Calculated properties

C16H14N4O4 (P-1)
functional: r2SCAN+rVV10 shifted to the HSE06 gap
calculated onset above band gap: 0.04 eV
onset of direct absorption at 10 per μm: 2.19 eV
direct absorption at 589 nm: 0.00 per μm
efficiency of an ideal solar cell 0.5 μm thick by direct absorption: 14.2 %

Ir(SH)S (R3m, rhombohedral)
functional: r2SCAN+rVV10 shifted to the HSE06 gap
calculated onset above band gap: 0.15 eV
onset of direct absorption at 10 per μm: 3.05 eV
direct absorption at 589 nm: 0.00 per μm
efficiency of an ideal solar cell 0.5 μm thick by direct absorption: 9.5 %

V$_4$O$_3$F$_9$ (P1, triclinic)
functional: r2SCAN+U shifted to the HSE06 gap
calculated onset above band gap: 0.16 eV
onset of direct absorption at 10 per μm: 2.92 eV
direct absorption at 589 nm: 0.00 per μm
efficiency of an ideal solar cell 0.5 μm thick by direct absorption: 7.2 %

Ag$_3$PO$_4$ (R3c, rhombohedral)
functional: r2SCAN shifted to the HSE06 gap
calculated onset above band gap: 0.56 eV
onset of direct absorption at 10 per μm: 4.46 eV
direct absorption at 589 nm: 0.00 per μm
efficiency of an ideal solar cell 0.5 μm thick by direct absorption: 9.3 %

Rb$_2$Li$_2$PaTe$_4$ (rubidium lithium protactinium telluride) (C2/m, monoclinic)
functional: r2SCAN+rVV10 shifted to the HSE06 gap
calculated onset above band gap: 1.04 eV
onset of direct absorption at 10 per μm: 3.57 eV
direct absorption at 589 nm: 0.00 per μm
efficiency of an ideal solar cell 0.5 μm thick by direct absorption: 5.5 %

Na$_2$NiGaO$_4$ (sodium nickel gallium oxide) (P2/m, monoclinic)
functional: r2SCAN+U shifted to the HSE06 gap
calculated onset above band gap: 0.23 eV
onset of direct absorption at 10 per μm: 2.25 eV
direct absorption at 589 nm: 0.00 per μm
efficiency of an ideal solar cell 0.5 μm thick by direct absorption: 17.1 %

Pb$_2$InI$_5$ (lead indium iodide) (I4/mcm, tetragonal)
functional: r2SCAN shifted to the HSE06 gap with spin–orbit coupling
calculated onset above band gap: 0.23 eV
onset of direct absorption at 10 per μm: 2.46 eV
direct absorption at 589 nm: 0.053 per μm
efficiency of an ideal solar cell 0.5 μm thick by direct absorption: 16.4 %

Tl$_3$Pr$_2$AcS$_6$ (thallium praseodymium actinium sulfide) (C2/m, monoclinic)
functional: r2SCAN+rVV10 shifted to the HSE06 gap
remark: 4f levels left out
calculated onset above band gap: 0.75 eV
onset of direct absorption at 10 per μm: 3.89 eV
direct absorption at 589 nm: 0.00 per μm
efficiency of an ideal solar cell 0.5 μm thick by direct absorption: 2.6 %

intermetallic CsNaBi (P$\bar{1}$, triclinic)
functional: r2SCAN+rVV10 shifted to the HSE06 gap
calculated onset above band gap: 0.31 eV
onset of direct absorption at 10 per μm: 1.48 eV
direct absorption at 589 nm: 7.2 per μm
efficiency of an ideal solar cell 0.5 μm thick by direct absorption: 11.0 %

CuCd$_2$GaSe$_4$ (copper cadmium gallium selenide) (I$\bar{4}$2m, tetragonal)
functional: r2SCAN+rVV10 shifted to the HSE06 gap
calculated onset above band gap: 0.06 eV
onset of direct absorption at 10 per μm: 2.72 eV
direct absorption at 589 nm: 6.2 per μm
efficiency of an ideal solar cell 0.5 μm thick by direct absorption: 31.5 %

InOAt (Pmmn)
functional: r2SCAN shifted to the HSE06 gap with spin–orbit coupling
calculated onset above band gap: 0.21 eV
onset of direct absorption at 10 per μm: 2.23 eV
direct absorption at 589 nm: 8.0 per μm
efficiency of an ideal solar cell 0.5 μm thick by direct absorption: 14.7 %

C$_4$H$_{14}$Br$_4$N$_2$Pb (P$\bar{1}$, triclinic)
functional: r2SCAN shifted to the HSE06 gap with spin–orbit coupling
calculated onset above band gap: 0.00 eV
onset of direct absorption at 10 per μm: 3.43 eV
direct absorption at 589 nm: 0.00 per μm
efficiency of an ideal solar cell 0.5 μm thick by direct absorption: 12.4 %

Ce$_6$CdSi$_2$S$_{14}$ (P3, trigonal)
functional: r2SCAN shifted to the HSE06 gap
calculated onset above band gap: 0.08 eV
onset of direct absorption at 10 per μm: 4.30 eV
direct absorption at 589 nm: 0.00 per μm
efficiency of an ideal solar cell 0.5 μm thick by direct absorption: 5.8 %

MnSc$_2$ZrS$_6$ (manganese scandium zirconium sulfide) (R3, rhombohedral)
functional: r2SCAN shifted to the HSE06 gap
calculated onset above band gap: 0.13 eV
onset of direct absorption at 10 per μm: 2.48 eV
direct absorption at 589 nm: 0.00 per μm
efficiency of an ideal solar cell 0.5 μm thick by direct absorption: 13.6 %

Nb$_3$SeI$_3$Br$_4$ (P3m1, trigonal)
functional: r2SCAN+rVV10 shifted to the HSE06 gap
calculated onset above band gap: 0.00 eV
onset of direct absorption at 10 per μm: 1.71 eV
direct absorption at 589 nm: 12 per μm
efficiency of an ideal solar cell 0.5 μm thick by direct absorption: 32.1 %

Ba2CaBi2 (P-3m1)
functional: r2SCAN shifted to the HSE06 gap with spin–orbit coupling
calculated onset above band gap: 0.41 eV
onset of direct absorption at 10 per μm: 1.25 eV
direct absorption at 589 nm: 34 per μm
efficiency of an ideal solar cell 0.5 μm thick by direct absorption: 4.6 %

Ba$_2$CoNbO$_6$ (barium cobalt niobium oxide) (I4/mmm, tetragonal)
functional: r2SCAN+U shifted to the HSE06 gap
calculated onset above band gap: 0.07 eV
onset of direct absorption at 10 per μm: 2.86 eV
direct absorption at 589 nm: 0.00 per μm
efficiency of an ideal solar cell 0.5 μm thick by direct absorption: 9.4 %

Sr$_4$NpN$_5$ (strontium neptunium nitride) (I4, tetragonal)
functional: r2SCAN shifted to the HSE06 gap with spin–orbit coupling
calculated onset above band gap: 0.23 eV
onset of direct absorption at 10 per μm: 3.15 eV
direct absorption at 589 nm: 0.00 per μm
efficiency of an ideal solar cell 0.5 μm thick by direct absorption: 14.9 %

AgCd3Zr3F20 (P63/m)
functional: r2SCAN shifted to the HSE06 gap
calculated onset above band gap: 0.00 eV
onset of direct absorption at 10 per μm: 2.85 eV
direct absorption at 589 nm: 0.00 per μm
efficiency of an ideal solar cell 0.5 μm thick by direct absorption: 6.4 %

DyBi$_2$O$_4$Br (P4/mmm, tetragonal)
functional: r2SCAN shifted to the HSE06 gap
remark: 4f levels left out
calculated onset above band gap: 0.76 eV
onset of direct absorption at 10 per μm: 4.31 eV
direct absorption at 589 nm: 0.00 per μm
efficiency of an ideal solar cell 0.5 μm thick by direct absorption: 3.3 %

Li$_3$Tl$_2$NiO$_6$ (lithium thallium nickel oxide) (C2/m, monoclinic)
functional: r2SCAN+U shifted to the HSE06 gap
calculated onset above band gap: 0.23 eV
onset of direct absorption at 10 per μm: 3.10 eV
direct absorption at 589 nm: 0.00 per μm
efficiency of an ideal solar cell 0.5 μm thick by direct absorption: 12.1 %

EuBe3O4 (P-62c)
functional: r2SCAN shifted to the HSE06 gap
calculated onset above band gap: 0.37 eV
onset of direct absorption at 10 per μm: 2.95 eV
direct absorption at 589 nm: 0.00 per μm
efficiency of an ideal solar cell 0.5 μm thick by direct absorption: 7.2 %

Ag$_3$MnO$_4$ (silver manganese oxide) (C2/c, monoclinic)
functional: r2SCAN+U shifted to the HSE06 gap
calculated onset above band gap: 0.12 eV
onset of direct absorption at 10 per μm: 2.12 eV
direct absorption at 589 nm: 9.9 per μm
efficiency of an ideal solar cell 0.5 μm thick by direct absorption: 26.8 %

Mg$_2$Al$_3$TiS$_8$ (magnesium aluminum titanium sulfide) (R$\bar{3}$m, rhombohedral)
functional: r2SCAN shifted to the HSE06 gap
calculated onset above band gap: 0.26 eV
onset of direct absorption at 10 per μm: 2.96 eV
direct absorption at 589 nm: 0.00 per μm
efficiency of an ideal solar cell 0.5 μm thick by direct absorption: 9.3 %

Fe$_3$Se$_4$ (iron selenide) (I4$_1$, tetragonal)
functional: r2SCAN shifted to the HSE06 gap
calculated onset above band gap: 0.21 eV
onset of direct absorption at 10 per μm: 1.44 eV
direct absorption at 589 nm: 33 per μm
efficiency of an ideal solar cell 0.5 μm thick by direct absorption: 25.6 %

Cs$_3$Ca$_2$NpS$_6$ (cesium calcium neptunium sulfide) (C2/m, monoclinic)
functional: r2SCAN+rVV10 shifted to the HSE06 gap
calculated onset above band gap: 0.22 eV
onset of direct absorption at 10 per μm: 2.81 eV
direct absorption at 589 nm: 0.40 per μm
efficiency of an ideal solar cell 0.5 μm thick by direct absorption: 15.8 %

SnV$_2$WO$_8$ (tin vanadium tungsten oxide) (Cmmm, orthorhombic)
functional: r2SCAN+U shifted to the HSE06 gap
calculated onset above band gap: 0.54 eV
onset of direct absorption at 10 per μm: 2.05 eV
direct absorption at 589 nm: 11 per μm
efficiency of an ideal solar cell 0.5 μm thick by direct absorption: 21.4 %

Bi$_3$ScS$_6$ (bismuth scandium sulfide) (P2$_1$/m, monoclinic)
functional: r2SCAN shifted to the HSE06 gap with spin–orbit coupling
calculated onset above band gap: 0.29 eV
onset of direct absorption at 10 per μm: 2.00 eV
direct absorption at 589 nm: 14 per μm
efficiency of an ideal solar cell 0.5 μm thick by direct absorption: 24.4 %

K2UBrCl6 (P1)
functional: r2SCAN+U shifted to the HSE06 gap
calculated onset above band gap: 0.05 eV
direct absorption at 589 nm: 2.6 per μm
efficiency of an ideal solar cell 0.5 μm thick by direct absorption: 21.0 %

Sr$_2$ZnAsP (Cmc2$_1$, orthorhombic)
functional: r2SCAN+rVV10 shifted to the HSE06 gap
calculated onset above band gap: 0.21 eV
onset of direct absorption at 10 per μm: 2.59 eV
direct absorption at 589 nm: 4.4 per μm
efficiency of an ideal solar cell 0.5 μm thick by direct absorption: 25.6 %

Cs2SeS2 (Cmc21)
functional: r2SCAN+rVV10 shifted to the HSE06 gap
calculated onset above band gap: 0.09 eV
onset of direct absorption at 10 per μm: 3.18 eV
direct absorption at 589 nm: 0.00 per μm
efficiency of an ideal solar cell 0.5 μm thick by direct absorption: 16.8 %

KI$_2$ (potassium iodide) (C2/m, monoclinic)
functional: r2SCAN+rVV10 shifted to the HSE06 gap
calculated onset above band gap: 0.01 eV
onset of direct absorption at 10 per μm: 2.42 eV
direct absorption at 589 nm: 0.00 per μm
efficiency of an ideal solar cell 0.5 μm thick by direct absorption: 14.4 %